CaAgMnCl$_6$ [P-31c] | r2SCAN+U | volume of the conventional unit cell 433.1 Å³ | number of atoms in the cell 18
InGaAsSb [Pmm2] | PET-OMat-S (machine-learned potential) | volume of the conventional unit cell (4 atoms) 119.4 Å³
TaBr3Cl [C2/m] | HSE | volume of the conventional unit cell (Z = 4) 691.6 Å³ | volume per atom 34.58 Å³
CsInSe$_3$ [P2$_1$/c] | GGA-PBEsol | volume of the conventional unit cell (20 atoms) 692.5 Å³
zinc indium selenide [Aem2] | SevenNet-0+D3(BJ) (machine-learned potential) | volume of the conventional unit cell (Z = 4) 749.5 Å³
TiOsIn2 [F-43m] | GGA-PBEsol | volume of the conventional unit cell 276.7 Å³ | number of formula units Z 4
Cs3NbO8 [I-42m] | GGA-PBE | volume of the conventional unit cell (Z = 2) 482.3 Å³ | volume per atom 20.10 Å³
ZnInAsS [R3m] | r²SCAN | volume of the conventional unit cell (hexagonal axes, Z = 3) 291.7 Å³ | volume per atom 24.31 Å³
gallium phosphide [R-3m] | GGA-PBEsol | volume of the conventional unit cell (hexagonal axes) 241.9 Å³ | number of atoms in the cell 12
hexagonal-diamond germanium [P6$_3$/mmc] | GGA-PBE | volume of the conventional unit cell 96.70 Å³ | number of atoms in the cell 4
K$_2$Ag$_2$PbF$_6$ [C2/m] | r²SCAN | volume of the conventional unit cell (Z = 2) 407.2 Å³
Ta2RhAl3 [P63/mmc] | r²SCAN | volume of the conventional unit cell 182.5 Å³ | number of atoms in the cell 12